intermetallic BaSrPt (space group F-43m)
functional: SevenNet-l3i5+D3(BJ) (machine-learned potential)
unit cell volume (12 atoms): 422.5 Å³

In4N2PAs (space group P3m1)
functional: DFT (PBEsol)
unit cell volume (Z = 1): 165.5 Å³

SnGeTe2 (space group P4/mmm)
functional: vdW-DF2
unit cell volume: 139.3 Å³
number of formula units Z: 1

SbNbP2Cl2 (space group P-6m2)
functional: PBE+D3(BJ)
unit cell volume (6 atoms): 119.5 Å³